DFT results

Q: What does MACE-MPA-0 (machine-learned potential) give for trigonal IrCo2 in #164 (remark: not the ground state)?
A: The unit cell volume (3 atoms) is 37.34 Å³ and the volume per atom is 12.45 Å³.

Task: estimate the r²SCAN result for TaTiRu2Co2 in Imm2.
Answer: unit cell volume (12 atoms) 164.3 Å³ and volume per atom 13.69 Å³

Q: What does LDA give for hexagonal Ti6GaBSb in #174?
A: The unit cell volume (9 atoms) is 136.3 Å³.

Task: estimate the r²SCAN result for V2Ru in C2/m.
Answer: unit cell volume 158.6 Å³, number of atoms in the cell 12 and volume per atom 13.22 Å³

Task: estimate the r²SCAN result for cubic LuPd2Sn in #225.
Answer: unit cell volume 296.1 Å³ and number of formula units Z 4

Q: What does MACE-MPA-0 (machine-learned potential) give for MgSnPAs in R3m?
A: The unit cell volume (hexagonal axes, 12 atoms) is 323.6 Å³.

Task: estimate the PBEsol result for cubic lithium magnesium nitride in #216.
Answer: unit cell volume 122.4 Å³, number of formula units Z 4 and volume per atom 10.20 Å³

Q: What does HSE06 give for Ru4Bi7Pb in Cm?
A: The unit cell volume (Z = 2) is 565.3 Å³.

Task: estimate the r²SCANh result for CsFe2TeSe2 in Cmcm.
Answer: unit cell volume 747.8 Å³, number of formula units Z 4 and volume per atom 31.16 Å³

Task: estimate the r²SCAN+rVV10 result for orthorhombic Ba2CuO3 in #71.
Answer: unit cell volume (12 atoms) 201.4 Å³

Task: estimate the r²SCAN+rVV10 result for ThRu2 in Fd-3m.
Answer: unit cell volume 440.2 Å³ and number of atoms in the cell 24

Q: What does HSEsol give for CaZn7Sn8As16 in I-4?
A: The unit cell volume is 1629 Å³ and the number of atoms in the cell is 64.

Task: estimate the r²SCAN+D3(BJ) result for orthorhombic TaNbSb2O10 in #38.
Answer: unit cell volume 467.0 Å³ and number of formula units Z 2

Task: estimate the SevenNet-l3i5 (machine-learned potential) result for MnSi2 in I4/mmm (remark: doubtful: it relaxed to a cell whose proportions differ from the given one's by over 8%).
Answer: unit cell volume (Z = 2) 71.58 Å³ and volume per atom 11.93 Å³

Q: What does PBEsol give for InAl4As4P in R3m?
A: The unit cell volume (hexagonal axes) is 699.8 Å³, the number of formula units Z is 3 and the volume per atom is 23.33 Å³.

Q: What does r²SCAN give for RuHgZn2 in Fm-3m?
A: The unit cell volume is 241.1 Å³, the number of formula units Z is 4 and the volume per atom is 15.07 Å³.

Q: What does rev-vdW-DF2 give for rhombohedral KSr3F6 in #166?
A: The unit cell volume (hexagonal axes, 30 atoms) is 606.3 Å³.

Q: What does rVV10 give for Kr in P63/mmc?
A: The unit cell volume is 84.52 Å³, the number of atoms in the cell is 2 and the volume per atom is 42.26 Å³.

Q: What does PBEsol give for cubic ZrIn3CN3 in #221?
A: The unit cell volume is 102.0 Å³ and the number of formula units Z is 1.

Task: estimate the GAM result for rhombohedral Al6GaN3As4 in #160.
Answer: unit cell volume (hexagonal axes, 42 atoms) 751.0 Å³

Q: What does r²SCAN give for cubic AcB6 in #221?
A: The unit cell volume (Z = 1) is 74.27 Å³.

Q: What does PBE give for tetragonal Na2H(OH) in #84?
A: The unit cell volume (Z = 4) is 286.8 Å³.

Q: What does PBE give for hexagonal TiSiC2 in #186?
A: The unit cell volume (8 atoms) is 94.99 Å³.

Q: What does LDA give for orthorhombic CoPd2 in #71?
A: The unit cell volume (Z = 2) is 78.02 Å³.

Task: estimate the vdW-DF-cx result for 4H-germanium.
Answer: unit cell volume (8 atoms) 190.7 Å³

Task: estimate the PET-OMat-S (machine-learned potential) result for cubic PtCoSi in #216.
Answer: unit cell volume 167.5 Å³, number of atoms in the cell 12 and volume per atom 13.96 Å³

Task: estimate the r²SCAN result for trigonal Hf2Ti3MoN6 in #164.
Answer: unit cell volume (Z = 1) 123.8 Å³

Q: What does PBE give for trigonal MgGeZnO3 in #156?
A: The unit cell volume is 81.68 Å³ and the number of atoms in the cell is 6.

Q: What does r²SCAN+SOC give for tetragonal Sc3Cu2Li in #123?
A: The unit cell volume (Z = 1) is 111.1 Å³ and the volume per atom is 18.52 Å³.

Q: What does r²SCAN give for tetragonal NaMgAs in #129?
A: The unit cell volume is 137.3 Å³ and the number of atoms in the cell is 6.

Q: What does r²SCAN give for Ni20Al3B6 in Fm-3m?
A: The unit cell volume is 1118 Å³ and the number of atoms in the cell is 116.

Q: What does r²SCAN+D3(BJ) give for tetragonal Au2Bi2O2SSe in #99?
A: The unit cell volume is 144.9 Å³ and the number of atoms in the cell is 8.